At the HSE06 level, indium monoxide (I4/mmm) shows a position of the strongest Raman peak above 50 cm⁻¹ (HSE06) of 243 cm⁻¹, a Raman scattering efficiency of the strongest peak above 50 cm⁻¹ (HSE06) of 520.3 10⁻⁹ per cm and steradian, a sum of HSE06 scattering efficiencies of all Raman peaks above 50 cm⁻¹ excluding longitudinal optical phonons of 659.2 10⁻⁹ per cm and steradian, a fraction of the total integrated Raman intensity in the strongest peak (HSE06) of 79 % and a highest Γ-point phonon frequency without LO–TO splitting (HSE06) of 530 cm⁻¹.